DFT results

tetragonal Co2 Ga5 Ti1 (space group I4/mmm) was studied in r2SCAN with spin–orbit coupling, where its spin magnetisation equals 0.06 T.
cubic Cu1 Fe1 Ga1 Ir1 (space group F-43m) was studied in r2SCAN with spin–orbit coupling, where its spin magnetisation equals 0.72 T.
Within r2SCAN with spin–orbit coupling, rhombohedral La1 Ni1 Pt2 (space group R-3m) is found to have a spin magnetisation of 0.07 T.
Within r2SCAN with spin–orbit coupling, tetragonal B4 Ca1 Co4 (space group P42/n) is found to have a spin magnetisation of 0.11 T.
Within r2SCAN with spin–orbit coupling, orthorhombic Co1 Mn6 Ru5 (space group Immm) is found to have a spin magnetisation of 1.46 T.
Within r2SCAN with spin–orbit coupling, FrV(SO4)2 (space group P-3) is found to have a spin magnetisation of 0.12 T.
Within r2SCAN with spin–orbit coupling, rhombohedral Co3 Hf2 Ru1 (space group R-3m) is found to have a spin magnetisation of 0.57 T.
Within r2SCAN with spin–orbit coupling, rhombohedral Fe9 Hf1 La2 (space group R-3m) is found to have a spin magnetisation of 1.25 T.
CsEuCl3 (space group Pm-3m) was studied in r2SCAN with spin–orbit coupling, where its spin magnetisation equals 0.47 T.
Cr4Mn5Al (space group P4/mmm) was studied in r2SCAN with spin–orbit coupling, where its spin magnetisation equals 0.53 T.
rhombohedral F6 In2 Na1 V1 (space group R-3m) was studied in r2SCAN with spin–orbit coupling, where its spin magnetisation equals 0.15 T.
Within r2SCAN with spin–orbit coupling, trigonal Fe8 Nb3 Rh1 (space group P3m1) is found to have a spin magnetisation of 1.30 T.
TiNi12Ga3 (space group P4/mmm) was studied in r2SCAN with spin–orbit coupling, where its spin magnetisation equals 0.17 T.
Within r2SCAN with spin–orbit coupling, rhombohedral F12 Na1 Tl2 V3 (space group R-3m) is found to have a spin magnetisation of 0.25 T.